{"compound": "CsVWO₆", "space_group": "Imma", "method": "r²SCAN", "volume of the conventional unit cell (36 atoms) [Å³]": 513.4}
{"compound": "Si7C", "space_group": "Pmm2", "method": "HSE03", "volume of the conventional unit cell (Z = 1) [Å³]": 137.4}
{"compound": "Cd₂ScSbO₆", "space_group": "P2₁/c", "method": "r²SCAN", "volume of the conventional unit cell [Å³]": 238.6, "number of formula units Z": 2, "volume per atom [Å³]": 11.93}
{"compound": "Fe₂PtNi", "space_group": "R-3m", "method": "r²SCAN", "volume of the conventional unit cell (hexagonal axes) [Å³]": 153.6, "number of formula units Z": 3, "volume per atom [Å³]": 12.80}
{"compound": "H-type La₂Si₂O₇", "space_group": "P-1", "method": "HSE06", "volume of the conventional unit cell [Å³]": 586.1, "number of atoms in the cell": 44}
{"compound": "Sc3In2GaN6", "space_group": "P3m1", "method": "PBEsol", "volume of the conventional unit cell (Z = 1) [Å³]": 169.0, "volume per atom [Å³]": 14.08}
{"compound": "ScWF₆", "space_group": "Fm-3m", "method": "mBEEF", "volume of the conventional unit cell (Z = 4) [Å³]": 538.3}
{"compound": "sinoite (Si₂N₂O)", "method": "PET-OMAD-S (machine-learned potential)", "volume of the conventional unit cell (Z = 4) [Å³]": 239.9, "volume per atom [Å³]": 11.99}